First-principles data

r2SCAN run on Ta3Nb2In (C2/m) finished: ρλ along the worst axis = 21.5 ×10⁻¹⁶ Ω m²
r2SCAN run on tetragonal titanium diphosphide (P4/nmm) finished: ρλ along the worst axis = 53.0 ×10⁻¹⁶ Ω m²
r2SCAN run on orthorhombic In4 Y3 (Immm) finished: ρλ along the worst axis = 34.1 ×10⁻¹⁶ Ω m², current spin polarisation P = 25 %
r2SCAN run on orthorhombic Ag7 In2 Mg2 (Imm2) finished: ρλ along the worst axis = 18.9 ×10⁻¹⁶ Ω m²
r2SCAN run on LaPdSn4 (Cmcm) finished: ρλ along the worst axis = 41.6 ×10⁻¹⁶ Ω m²
r2SCAN run on tetragonal Sc1 Sn1 Zr2 (P4/mmm) finished: ρλ along the worst axis = 14.6 ×10⁻¹⁶ Ω m²
r2SCAN run on tetragonal Cu1 Fe1 Pt2 (I4/mmm) finished: ρλ along the worst axis = 12.2 ×10⁻¹⁶ Ω m², current spin polarisation P = 44 %
r2SCAN run on Y2Al2SnSi (Amm2) finished: ρλ along the worst axis = 33.2 ×10⁻¹⁶ Ω m²
r2SCAN run on rhombohedral O6 Ru1 Sr3 (R-3) finished: ρλ along the worst axis = 151 ×10⁻¹⁶ Ω m², current spin polarisation P = 100 %
r2SCAN run on tetragonal Nb1 W2 (I4/mmm) finished: ρλ along the worst axis = 11.6 ×10⁻¹⁶ Ω m²
r2SCAN run on SrAg2AlS4 (I222) finished: ρλ along the worst axis = 46.0 ×10⁻¹⁶ Ω m²
r2SCAN run on Ba2AuZn3 (Fmmm) finished: ρλ along the worst axis = 18.4 ×10⁻¹⁶ Ω m²